Crystal; Space group; Case; Theory; Isomer shift at Sb nuclei (InSb standard) [mm/s]; Signed quadrupole coupling constant (QCC) of Sb [mm/s]; Electric field gradient V_zz at Sb [×10²¹ V/m²]; Asymmetry parameter of the electric field gradient at Sb
Cu2EuBaSb2; P-3m1; Sb-121 Mossbauer data; r2SCAN+rVV10; 1.88; 3.80; -8.67; 0.00